Within DFT-LDA, CuSn3O4 (P4/mmm) is found to have a total magnetization of 0.00 μB per formula unit.
Ba2ScPaO6 (C2/m, #12) was studied in DFT-LDA, where its magnetic moment per formula unit equals 0.00 μB.
Within r2SCAN meta-GGA, V8GaC4 (C2/m, #12) is found to have a magnetic moment of 0.00 μB per formula unit.
Within r2SCAN meta-GGA, NaMgZr2F11 (Cm) is found to have a total magnetic moment of 0.00 μB per formula unit.